Simulation summary

Q: What does Boltzmann equation in r2SCAN give for CuLuPbSe3 (Pnma) (temperature: 300)?
A: The mean phonon Γ/ω at 300 K (r2SCAN BTE) is 8.97 %.

Task: estimate the Boltzmann equation in r2SCAN result for Cs2Te2 (Pbam).
Answer: mean phonon Γ/ω at 300 K (r2SCAN BTE) 4.97 %

Q: What does Boltzmann equation in r2SCAN give for PmLiTe2 (R-3m)?
A: The mean phonon Γ/ω at 300 K (r2SCAN BTE) is 28.32 %.